Q: What does r2SCAN+D3(BJ) give for hexagonal GaInS2 (P-6m2)?
A: The unit-cell volume is 190.9 Å³, the number of formula units Z is 2 and the volume per atom is 23.86 Å³.

Task: estimate the PET-OMAD-S (machine-learned potential) result for tetragonal In5P3Sb2 (I-4m2).
Answer: unit cell volume 576.2 Å³, number of formula units Z 2 and volume per atom 28.81 Å³

Task: estimate the r²SCAN result for orthorhombic Al2BGa3P6 (Pmm2).
Answer: unit cell volume 225.7 Å³ and number of formula units Z 1

Q: What does HSE06 give for monoclinic Al2Ba3In4 (C2/m)?
A: The cell volume is 583.0 Å³ and the number of atoms in the cell is 18.

Q: What does r²SCAN give for rhombohedral Ir3Mg2Nb2 (R-3m)?
A: The unit cell volume (hexagonal axes, Z = 3) is 370.0 Å³.

Task: estimate the PBEsol result for monoclinic AsCsF4 (C2).
Answer: volume of the unit cell 255.7 Å³ and number of formula units Z 2

Task: estimate the WC result for monoclinic C2Sc2V (C2/c).
Answer: cell volume V 266.1 Å³ and number of atoms in the cell 20

Task: estimate the PBEsol result for orthorhombic F12LiMg4Pd (P21212).
Answer: cell volume (36 atoms) 407.9 Å³

Q: What does PBEsol give for triclinic Al3In5N8 (P1)?
A: The cell volume V is 214.1 Å³ and the number of formula units Z is 1.

Q: What does r²SCAN give for TmTi31C32 (C2/m)?
A: The unit cell volume is 1315 Å³ and the number of formula units Z is 2.

Q: What does r2SCAN+rVV10 give for monoclinic BeHN2ORe (Pm)?
A: The cell volume V is 98.40 Å³ and the number of formula units Z is 2.

Task: estimate the r2SCAN+U result for K2PuHfO6 (Fm-3m).
Answer: volume of the unit cell 572.0 Å³ and number of atoms in the cell 40

Q: What does MS2 give for InAlP2 (P3m1)?
A: The volume of the unit cell is 91.68 Å³ and the number of atoms in the cell is 4.

Q: What does r²SCAN give for hexagonal Sb3Ti2Zr (P63/mmc)?
A: The unit cell volume (12 atoms) is 278.0 Å³.

Task: estimate the rVV10 result for trigonal NiO8Re2 (P-3m1).
Answer: unit cell volume (Z = 1) 170.6 Å³

Task: estimate the r2SCAN+rVV10 result for rhombohedral AsBiSeTe2 (R-3m).
Answer: unit cell volume (hexagonal axes) 889.0 Å³, number of atoms in the cell 30 and volume per atom 29.63 Å³

Q: What does HSE06 give for monoclinic BaLaSrTe4Zn (P2/m)?
A: The unit cell volume is 282.5 Å³ and the number of formula units Z is 1.

Task: estimate the PBEsol result for Cd4ZnSTeSe3 (C2).
Answer: volume of the unit cell (40 atoms) 1087 Å³

Task: estimate the MACE-MPA-0+D3(BJ) (machine-learned potential) result for monoclinic BiCs4O5Sb (Cm).
Answer: unit cell volume 616.4 Å³ and number of atoms in the cell 22

Q: What does PBEsol+D3 give for chalcopyrite LiGaTe2 (I-42d)?
A: The volume of the unit cell (16 atoms) is 457.6 Å³.

Task: estimate the LDA result for tetragonal MgN4SnY2 (I-42m).
Answer: conventional cell volume 253.1 Å³, number of atoms in the cell 16 and volume per atom 15.82 Å³

Q: What does HSE06 give for rhombohedral Bi2CuO6Ru (R3) (remark: not the ground state; doubtful)?
A: The cell volume (hexagonal axes, 30 atoms) is 408.2 Å³.

Task: estimate the r2SCAN+U result for monoclinic LiMnO6Si2 (C2/c).
Answer: conventional cell volume 412.4 Å³ and number of formula units Z 4

Task: estimate the SevenNet-0 (machine-learned potential) result for trigonal Cd2MgS3 (P3m1).
Answer: cell volume 151.1 Å³ and number of formula units Z 1